Computed values

Q: What does HSE06 give for a vacant germanium site in Ba2GeP2 in P21/c, No. 14 (remark: further charges may be stable)?
A: The (0/+2) thermodynamic transition level above the valence band edge is 0.55 eV, the (0/+2) thermodynamic transition level below the conduction band edge is 0.39 eV, the (-1/0) thermodynamic transition level above the valence band edge is 0.85 eV and the (-1/0) thermodynamic transition level below the conduction band edge is 0.09 eV.

Q: What does HSE06 give for an iron-on-magnesium substitution in MgPdPt2O6 in Cmmm, No. 65?
A: The (0/+1) thermodynamic transition level above the valence band edge is 0.52 eV and the (0/+1) thermodynamic transition level below the conduction band edge is 1.65 eV.

Task: estimate the r²SCAN with HSE06 band edges result for a vacant germanium site in scheelite ZrGeO4.
Answer: (+1/+2) thermodynamic transition level above the valence band edge 1.39 eV, (+1/+2) thermodynamic transition level below the conduction band edge 4.39 eV, (0/+1) thermodynamic transition level above the valence band edge 1.94 eV, (0/+1) thermodynamic transition level below the conduction band edge 3.84 eV, (-1/0) thermodynamic transition level above the valence band edge 2.04 eV and (-1/0) thermodynamic transition level below the conduction band edge 3.73 eV

Task: estimate the r²SCAN with HSE06 band edges result for a vacant cobalt site in CoP2 in P21/c, No. 14 (remark: further charges may be stable).
Answer: (0/+1) thermodynamic transition level above the valence band edge 0.49 eV and (0/+1) thermodynamic transition level below the conduction band edge 0.27 eV

Task: estimate the r²SCAN with HSE06 band edges result for a magnesium-on-aluminum substitution in GaAl3O6 in R-3, No. 148 (Wyckoff 6c, x = 0, y = 0, z = 0.43) (remark: further charges may be stable).
Answer: (-1/0) thermodynamic transition level above the valence band edge 1.52 eV and (-1/0) thermodynamic transition level below the conduction band edge 5.36 eV

Task: estimate the r²SCAN+rVV10 with HSE06 band edges result for a lithium-on-magnesium substitution in MgHgSn2As4 in I-4, No. 82.
Answer: (-1/0) thermodynamic transition level above the valence band edge 0.01 eV and (-1/0) thermodynamic transition level below the conduction band edge 0.44 eV

Task: estimate the HSE06 result for a vacant cadmium site in AgCdAlTe3 in Cm, No. 8 (remark: further charges may be stable).
Answer: (-2/-1) thermodynamic transition level above the valence band edge 0.30 eV and (-2/-1) thermodynamic transition level below the conduction band edge 1.03 eV

Q: What does r²SCAN with HSE06 band edges give for a strontium-on-silver antisite in Sr2YAg5S6 in C2/m, No. 12 (Wyckoff position 2a (0, 0, 0)) (remark: further charges may be stable)?
A: The (-1/+1) thermodynamic transition level above the valence band edge is 2.15 eV and the (-1/+1) thermodynamic transition level below the conduction band edge is 0.14 eV.

Q: What does HSE06 give for a zinc-on-sulfur antisite in Y2ZnS4 in Pnma, No. 62 (on the 8d position, fractional coordinates 0.17, 0.52, 0.25) (remark: further charges may be stable)?
A: The (+2/+4) thermodynamic transition level above the valence band edge is 1.31 eV, the (+2/+4) thermodynamic transition level below the conduction band edge is 2.08 eV, the (0/+2) thermodynamic transition level above the valence band edge is 2.52 eV, the (0/+2) thermodynamic transition level below the conduction band edge is 0.86 eV, the (-1/0) thermodynamic transition level above the valence band edge is 3.25 eV and the (-1/0) thermodynamic transition level below the conduction band edge is 0.14 eV.

Q: What does HSE06 give for a zirconium-on-lanthanum substitution in La3Au3Bi4 in I-43d, No. 220?
A: The (0/+1) thermodynamic transition level above the valence band edge is 0.77 eV and the (0/+1) thermodynamic transition level below the conduction band edge is 0.00 eV.

Q: What does r²SCAN with HSE06 band edges give for Cr on Zr's site in Cs2ZrF6 in P-3m1?
A: The (-2/-1) thermodynamic transition level above the valence band edge is 9.07 eV and the (-2/-1) thermodynamic transition level below the conduction band edge is 0.15 eV.

Q: What does r²SCAN+rVV10 with HSE06 band edges give for a strontium-on-rubidium substitution in Rb2PtCl6 in Fm-3m, No. 225 (remark: further charges may be stable)?
A: The (0/+1) thermodynamic transition level above the valence band edge is 2.10 eV and the (0/+1) thermodynamic transition level below the conduction band edge is 1.05 eV.

Task: estimate the r²SCAN with HSE06 band edges result for a germanium-on-copper antisite in BaCu6Ge2S8 in Pbcm, No. 57 (8e site (0.44, 0.59, 0.55)).
Answer: (0/+1) thermodynamic transition level above the valence band edge 1.04 eV, (0/+1) thermodynamic transition level below the conduction band edge 1.04 eV, (-1/0) thermodynamic transition level above the valence band edge 1.47 eV and (-1/0) thermodynamic transition level below the conduction band edge 0.62 eV

Task: estimate the r²SCAN+rVV10 with HSE06 band edges result for a bromine-on-sulfur substitution in Ga2TeS4 in I4/m, No. 87 (remark: further charges may be stable).
Answer: (0/+1) thermodynamic transition level above the valence band edge 1.54 eV, (0/+1) thermodynamic transition level below the conduction band edge 1.05 eV, (-1/0) thermodynamic transition level above the valence band edge 1.56 eV and (-1/0) thermodynamic transition level below the conduction band edge 1.03 eV

Task: estimate the HSE06 result for a vacant oxygen site in Ni2Sc2O7 in Fd-3m, No. 227 (crystallographic site 48f, atomic coordinates (0.34, 0.12, 0.12)).
Answer: (0/+2) thermodynamic transition level above the valence band edge 0.57 eV and (0/+2) thermodynamic transition level below the conduction band edge 1.44 eV

Task: estimate the HSE06 result for hydrogen in an interstitial position in HgZn2Se3 in Cc, No. 9.
Answer: (0/+1) thermodynamic transition level above the valence band edge 1.44 eV and (0/+1) thermodynamic transition level below the conduction band edge 0.00 eV